Calculated properties

At the r²SCAN with HSE06 band edges level, Al on Ti's site in Sr2TiO3F2 (P4/nmm) (remark: further charges may be stable) shows a photoluminescence linewidth at 300 K for recombination of a conduction-band electron with the defect in charge state 0 of 0.70 eV.
According to r²SCAN+rVV10 with HSE06 band edges, antisite molybdenum on the selenium sublattice in 3R-molybdenum diselenide (3a position with (x, y, z) = (0, 0, 0.42)) has a photoluminescence linewidth at 300 K for recombination of a conduction-band electron with the defect in charge state 0 of 0.18 eV.
At the r²SCAN with HSE06 band edges level, antisite fluorine on the oxygen sublattice in Na$_5$Nd$_4$Si$_4$O$_{16}$F (I$\bar{4}$) (Wyckoff site 8g, x = 0.2, y = 0.77, z = 0.05) shows a PL band width W(300 K) for hole capture by the -1 state of 0.82 eV.
According to r²SCAN with HSE06 band edges, the hydrogen interstitial in calcium thiocyanate (Ca(SCN)$_2$) (C2/c) has a photoluminescence linewidth at 300 K for recombination of a conduction-band electron with the defect in charge state 0 of 0.63 eV.
According to r²SCAN with HSE06 band edges, a copper substitutional on beryllium in zinc blende beryllium sulphide (F$\bar{4}$3m) (remark: further charges may be stable) has a photoluminescence linewidth at 300 K for recombination of a conduction-band electron with the defect in charge state 0 of 0.33 eV.
At the r²SCAN+rVV10 with HSE06 band edges level, N on Se's site in In3AsSe6 (P-1) (site 2i at 0.29 0.34 0.86) (remark: further charges may be stable) shows a photoluminescence linewidth at 300 K for recombination of a conduction-band electron with the defect in charge state 0 of 0.44 eV.
At the r²SCAN with HSE06 band edges level, antisite boron on the aluminum sublattice in Cu$_2$AlBSe$_4$ (I$\bar{4}$) shows a PL band width W(300 K) for hole capture by the -2 state of 0.27 eV.
At the r²SCAN with HSE06 band edges level, Al on Si's site in Sr2ZnSi2O7 (P-421m) (remark: further charges may be stable) shows a photoluminescence linewidth at 300 K for recombination of a conduction-band electron with the defect in charge state 0 of 0.72 eV.
At the r²SCAN with HSE06 band edges level, a zirconium substitutional on yttrium in KLYF (KLiYF$_5$) (P2$_1$/c) shows a PL band width W(300 K) for hole capture by the 0 state of 0.79 eV.
According to r²SCAN with HSE06 band edges, a lithium substitutional on magnesium in BiMg$_2$O$_2$(PO$_4$) (Pnma) (direct coordinates 0.41 0.25 0.8, Wyckoff symbol 4c) (remark: further charges may be stable) has a photoluminescence linewidth at 300 K for recombination of a conduction-band electron with the defect in charge state 0 of 0.64 eV.
According to r²SCAN with HSE06 band edges, O on Te's site in Nb3Sb2Te5 (I-43m) (site 12d at 0.25 0.5 0) has a photoluminescence linewidth at 300 K for recombination of a conduction-band electron with the defect in charge state +1 of 0.17 eV.
According to r²SCAN with HSE06 band edges, interstitial W in zinc-blende CdS (F-43m) (remark: further charges may be stable) has a photoluminescence linewidth at 300 K for recombination of a conduction-band electron with the defect in charge state +4 of 0.32 eV.
At the r²SCAN+rVV10 with HSE06 band edges level, antisite praseodymium on the cesium sublattice in CsPrS$_2$ (R$\bar{3}$m) (remark: further charges may be stable) shows a PL band width W(300 K) for hole capture by the +1 state of 0.40 eV.
At the r²SCAN with HSE06 band edges level, a boron substitutional on silicon in spurrite (Ca$_5$Si$_2$O$_8$(CO$_3$)) (atomic position 4e: 0.44, 0.22, 0.37) shows a photoluminescence linewidth at 300 K for recombination of a conduction-band electron with the defect in charge state 0 of 0.78 eV.
At the r²SCAN+rVV10 with HSE06 band edges level, a sulfur-site vacancy in Bi$_2$Se$_2$S (R3m) (remark: further charges may be stable) shows a PL band width W(300 K) for hole capture by the 0 state of 0.32 eV.
According to DD-RSH-CAM, a beryllium substitutional on boron in cubic boron nitride (remark: further charges may be stable) has a photoluminescence linewidth at 300 K for recombination of a conduction-band electron with the defect in charge state 0 of 0.48 eV.
At the r²SCAN with HSE06 band edges level, Y vacancy in T-YTaO4 (I41/a) (remark: further charges may be stable) shows a photoluminescence linewidth at 300 K for recombination of a conduction-band electron with the defect in charge state -2 of 0.76 eV.
According to r²SCAN with HSE06 band edges, a fluorine substitutional on oxygen in molybdenum(VI) oxide (MoO$_3$) (P6$_3$/m) (Wyckoff position 6h (0.01, 0.28, 0.25)) (remark: further charges may be stable) has a PL band width W(300 K) for hole capture by the 0 state of 0.62 eV.
At the r²SCAN with HSE06 band edges level, a holmium substitutional on gallium in ordered Ga$_{0.25}$Al$_{0.75}$N (Pmn2$_1$) shows a photoluminescence linewidth at 300 K for recombination of a conduction-band electron with the defect in charge state +1 of 0.52 eV.
At the r²SCAN with HSE06 band edges level, V on Ge's site in KGeO(PO4) (Pna21) (site 4a at 0.13 0.5 0.56) (remark: further charges may be stable) shows a photoluminescence linewidth at 300 K for recombination of a conduction-band electron with the defect in charge state +1 of 0.74 eV.
According to r²SCAN with HSE06 band edges, an oxygen-site vacancy in strontium orthostannate (Sr$_2$SnO$_4$) (Cmce) (8f site at (0, 0.16, 0.05)) (remark: further charges may be stable) has a PL band width W(300 K) for hole capture by the 0 state of 0.69 eV.
At the r²SCAN with HSE06 band edges level, an arsenic-site vacancy in Ba$_3$(BO$_3$)As (P6$_3$/mmc) (remark: further charges may be stable) shows a photoluminescence linewidth at 300 K for recombination of a conduction-band electron with the defect in charge state +2 of 0.38 eV.
According to r²SCAN with HSE06 band edges, Li on Zn's site in Ca5ZnO6 (C2/m) (remark: further charges may be stable) has a photoluminescence linewidth at 300 K for recombination of a conduction-band electron with the defect in charge state 0 of 0.61 eV.
According to r²SCAN+rVV10 with HSE06 band edges, a cerium substitutional on indium in ordered In$_{0.875}$Al$_{0.125}$As (F$\bar{4}$3m) (4a position with (x, y, z) = (0, 0, 0)) has a photoluminescence linewidth at 300 K for recombination of a conduction-band electron with the defect in charge state +1 of 0.24 eV.
According to r²SCAN with HSE06 band edges, Al on N's site in Al2(CN2)3 (R-3c) (remark: further charges may be stable) has a PL band width W(300 K) for hole capture by the +3 state of 0.79 eV.
According to r²SCAN+rVV10 with HSE06 band edges, a nitrogen substitutional on selenium in YPSe$_3$S (P$\bar{1}$) (Wyckoff site 2i, x = 0.12, y = 0.53, z = 0.77) has a photoluminescence linewidth at 300 K for recombination of a conduction-band electron with the defect in charge state 0 of 0.40 eV.
According to r²SCAN with HSE06 band edges, antisite arsenic on the gallium sublattice in CuAu-ordered GaAs$_{0.5}$P$_{0.5}$ (P$\bar{4}$m2) (remark: further charges may be stable) has a photoluminescence linewidth at 300 K for recombination of a conduction-band electron with the defect in charge state +1 of 0.25 eV.
At the r²SCAN with HSE06 band edges level, Cu on Mg's site in Mg3N2 (Ia-3) (remark: further charges may be stable) shows a PL band width W(300 K) for hole capture by the -1 state of 0.43 eV.
At the HSE06 level, the chromium interstitial in dysprosia (Dy$_2$O$_3$) (Ia$\bar{3}$) (remark: further charges may be stable) shows a PL band width W(300 K) for hole capture by the +2 state of 0.81 eV.
At the r²SCAN with HSE06 band edges level, antisite strontium on the calcium sublattice in monoclinic Sr$_2$CaWO$_6$ (remark: further charges may be stable) shows a photoluminescence linewidth at 300 K for recombination of a conduction-band electron with the defect in charge state +1 of 0.75 eV.